DFT results

| Formula | Symmetry | System | Functional | Remark | Result |
|---|---|---|---|---|---|
| Ca$_{4}$PSi | I4$_{1}$/amd, No. 141 | - | r²SCAN | - | principal EFG component V$_{zz}$ at the Ca site -1.00 ×10²¹ V/m²; EFG asymmetry parameter η at the Ca site 0.66; absolute value of the nuclear quadrupole coupling constant of calcium 0.985 MHz; highest pure quadrupole resonance frequency of calcium 0.201 MHz; principal EFG component V$_{zz}$ at the Si site -0.23 ×10²¹ V/m²; EFG asymmetry parameter η at the Si site 0.00 |
| CaBe3 | P63/mmc | - | LDA | doubtful: it includes the strain energy of another functional's geometry | ΔE$_{mix}$ vs. P63/mmc Be and P63/mmc Ca 240.2 meV/atom |
| Mg$_{2}$Ge (111)/Rb$_{2}$SnCl$_{6}$ (111) interface | - | - | r2SCAN+rVV10 | - | work of interfacial separation 0.628 J/m^2; minimum distance across the interface d$_{min}$ 2.28 Å |
| Br$_{2}$O$_{4}$Rb$_{5}$Sb | Amm2, No. 38 | - | r2SCAN with spin–orbit coupling | - | spin splitting ΔE$_{VB}$ 0.00 meV; conduction-band spin splitting 0.00 meV |
| Cr4SnS8 | F-43m | at 600 K | r²SCAN | - | median phonon mean free path for heat conduction 60 nm; median v$_{g}$ of heat-carrying phonons 2.8 km s⁻¹; median heat-carrier lifetime 21 ps |
| CdHg$_{3}$S$_{4}$ | Pmn2$_{1}$, No. 31 | point defect H$_{\mathrm{i}}$ | HSE06 | - | (0/+) thermodynamic transition level above the valence band edge 0.89 eV; (0/+) thermodynamic transition level below the conduction band edge 0.00 eV |
| Br$_{6}$KPaTl | P-31c, No. 163 | - | r2SCAN+rVV10 | - | Pa-site μ$_{spin}$ magnitude (incl. SOC) 0.90 μB; net μ$_{spin}$ (SOC) 0.93 μB per formula unit |
| Al$_{4}$As$_{3}$InNP | Cm, No. 8 | - | r²SCAN | - | wavenumber of the lowest-lying optical phonon at the Brillouin zone centre (negative if imaginary) 79.95 cm^-1 |
| monoclinic ZrO2 | P21/c | Sc on Zr's site next to Ti on Zr's site | HSE06 | - | (-/0) thermodynamic transition level above the valence band edge 0.57 eV; (-/0) thermodynamic transition level below the conduction band edge 4.64 eV; (2-/-) thermodynamic transition level above the valence band edge 3.97 eV; (2-/-) thermodynamic transition level below the conduction band edge 1.23 eV |
| trigonal Co7CuNbTa3 | P3m1 | +4.5% [1-100]/[0001] shear strain | PBEsol | - | density of states within about 0.4 eV of the Fermi energy 1.334 states/eV per atom; spin polarization near the Fermi level -7.38 %; largest local magnetic moment (spin contribution) 0.737 μB; strain energy E$_{s}$ 5.296 meV/atom; stress in shear 3.058 GPa |
| AuIrMgZn | Pmmm, No. 47 | - | r²SCAN | - | imaginary dielectric function ε$_{2}$ (interband only) at 3 eV 13; imaginary dielectric function ε$_{2}$ (interband only) at 5 eV 6.5 |
| Hf$_{2}$N$_{4}$VZr | R3m, No. 160 | point defect Sc$_{\mathrm{Hf}}$ (site 2 of 2), substituted fraction x = 1/8 | PBEsol+DMFT | doubtful: the cells may differ in a second way, such as a distortion that only some of them made, so their differences needn't come from the stated change | largest paramagnetic-state d-shell local moment at long times 0.815 μB; largest instantaneous d-shell magnetic moment 1.936 μB |